Computed values

1. WVCsO$_6$ [Cm, No. 8]: DFT-r2SCAN static ε$_r$ 10.7
2. Ni$_8$Ta [I4/mmm, No. 139]: DFT-PBE highest magnetic moment on any atom 0.22 Bohr magnetons, spontaneous magnetization 0.14 T, magnitude of the spin polarization at the Fermi level 45 %, FM stabilisation energy against the most favourable competing order 1 meV per magnetic atom
3. γ′-Co$_3$Ta, uniaxially strained by +1% along [001]: DFT-PBEsol electrical resistivity at 300 K 11.7 μΩ-cm
4. Zn$_3$PdIrNa [P$\bar{6}$m2, No. 187]: DFT-r2SCAN G-modulus 41 GPa, elastic modulus 108 GPa
5. ordered Sc$_{0.5}$Al$_{0.5}$N [R$\bar{3}$m, No. 166], (0001) plane strained biaxially by -1.6%: DFT-HSE06 calculated lowest direct bandgap 3.883 eV
6. layered RhLiO$_2$ [R$\bar{3}$m, No. 166]: DFT-PBEsol arithmetic mean of the Voigt and Reuss shear moduli 51.24 GPa, Hill-averaged Young's modulus 136.1 GPa, C11 260.7 GPa, C12 122.8 GPa, C13 76.70 GPa, C33 163.8 GPa
7. ZrMg$_2$C$_2$ [P$\bar{3}$m1, No. 164]: DFT-HSE06 calculated energy gap 0.41 eV
8. CdI2-type germanium diiodide [P$\bar{3}$m1, No. 164]: rev-vdW-DF2 total magnetic moment per atom 0.00 μB per atom
9. RuV$_2$ [P$\bar{3}$m1, No. 164]: DFT-r2SCAN density 8.44 g/cc, E$_{coh}$ 5.50 eV per atom, total density of states (TDOS) at E$_F$ 0.52 per eV per atom
10. CuI (copper(I) iodide) [P4/nmm, No. 129]: HSE06+D3 calculated direct gap E$_g$^dir 2.87 eV, density 6.37 g/cc, formation energy ΔE$_{cp}$ relative to the most competing phases 15 meV atom⁻¹; vs lab value: CuI (F-43m): density 5.63 g/cm³ (298 K); CuI (sphalerite, F-43m): band gap 2.95 eV (298 K, direct)
11. SrP$_3$ [C2/m, No. 12]: DFT-HSE06 calculated direct gap E$_g$^dir 0.96 eV, density 3.37 g/cc, formation energy ΔE$_{cp}$ relative to the most competing phases -32 meV atom⁻¹
12. KSb(BO3)2 [R-3c]: DFT-r2SCAN density 3.68 g/cc, formation energy ΔE$_{cp}$ relative to the most competing phases -16 meV atom⁻¹, E$_{coh}$ 5.50 eV per atom
13. AuLaTe [P6$_3$/mmc, No. 194]: DFT-PBE calculated energy gap 0.00 eV
14. cinnabar-type mercuric oxide: DFT-r2SCAN ΔE$_f$ -0.40 eV per atom; vs lab value: formation enthalpy -89.54 kJ/mol (red hexagonal)
15. rock-salt RbCl [Fm-3m]: PET-OMAD-S (machine-learned potential) arithmetic mean of the Voigt and Reuss shear moduli 8.41 GPa, Hill-averaged Young's modulus 21.54 GPa, C11 37.85 GPa, C12 5.57 GPa, C44 5.27 GPa, highest zone-center phonon frequency of the computed cell 120.7 cm⁻¹; vs lab value: shear modulus 7.5 GPa (cubic, polycrystal, 293 K), Young's modulus 21 GPa (cubic, polycrystal, 293 K), C11 36.1 GPa (single crystal, 300 K), C12 6.3 GPa (rocksalt), C44 4.93 GPa (NaCl structure, single crystal, 4.2 K, adiabatic)
16. antifluorite K2Se [Fm-3m]: DFT-PBE density 2.25 g/cc, formation energy ΔE$_{cp}$ relative to the most competing phases -185 meV atom⁻¹, E$_{coh}$ 2.56 eV per atom; vs lab value: density 2.29 g/cm³, cohesive energy 2.7 eV per atom (heats of formation)